First-principles data

At the r2SCAN with spin–orbit coupling level, rock-salt CdS (remark: The undoped crystal's own electrons and holes change the coefficient by 10 μV/K or more up to 10¹⁸ per cm³ at 600 K and up to 10¹⁹ at 900 K, and the second set's often at heavier doping and lower temperature too. Those values, of which some even have their sign reversed, hang on the gap, and on giving electrons and holes the same relaxation time. r2SCAN usually makes a gap too narrow. HSE06 gives these bands a gap of 1.23 eV) shows an intrinsic thermopower at 600 K with a scattering rate proportional to the density of states of -596 μV/K and an intrinsic thermopower at 900 K with a scattering rate proportional to the density of states of -399 μV/K. At the HSE06 level, gibbsite Al(OH)3 in P21/c shows a computed smallest valence-to-conduction band separation at the same k-point of 7.26 eV and a computed Eg^SOC of 7.20 eV.